Computed values

According to r²SCAN, ZnBe(SeCN)<sub>4</sub> (I-4) has an electronic permittivity by r2SCAN of 3.43.